Calculated properties

Q: What does r²SCAN give for RhGdLiSb in F4̄3m?
A: The Neel temperature is 3.5 K, the mean field temperature is 8.3 K, the Curie Weiss temperature is -14 K, the magnon bandwidth is 1.2 meV, the fastest magnon speed is 0.68 km/s and the slowest magnon speed is 0.17 km/s.

Q: What does r²SCAN give for RuCa₂O₄ in Pbca?
A: The Neel temperature is 43 K, the mean field temperature is 62 K, the Curie Weiss temperature is -54 K, the magnon bandwidth is 21 meV, the fastest magnon speed is 8.0 km/s and the slowest magnon speed is 3.7 km/s.
Experiment gives it a Néel temperature of 110 K (A-centered mode, dominant in stoichiometric compound, neutron diffraction).